Calculated properties

Fr2TlSbI6 (Fm-3m) by r²SCAN shifted to the HSE06 gap with spin–orbit coupling -> direct absorption at 589 nm 21 per μm, efficiency of an ideal solar cell 0.5 μm thick by direct absorption 5.9 %
Ba2AgTaO6 (Fm-3m) by r²SCAN shifted to the HSE06 gap -> direct absorption at 589 nm 120 per μm, efficiency of an ideal solar cell 0.5 μm thick by direct absorption 26.1 %
Cs2AgBiCl6 double perovskite (Fm-3m) by r²SCAN shifted to the HSE06 gap with spin–orbit coupling -> direct absorption at 589 nm 0.00 per μm, efficiency of an ideal solar cell 0.5 μm thick by direct absorption 5.2 %
LiScNiSi (F-43m) by r²SCAN shifted to the HSE06 gap -> direct absorption at 589 nm 34 per μm, efficiency of an ideal solar cell 0.5 μm thick by direct absorption 20.8 %